First-principles data

formula; space group; case; functional; remark; ΔE_sub [eV]
Li2SnGeS4; Cm; Si substituting for Ge, 1 in 4; HSE06; -; -1.04
V₂Se; P4/nmm, no. 129; selenium-site bromine (Br_Se), 1 out of 8; HSE06+D3(BJ); doubtful: it includes the strain energy of another functional's geometry; 1.15
LaCo₄B; P6/mmm, no. 191; lanthanum-site gadolinium (Gd_La) (18-fold site), 1 out of 6; PET-OMat-S (machine-learned potential); -; -0.55
LaZnSbS; R-3m; Hf substituting for La, 1 in 8; r2SCAN; -; 2.82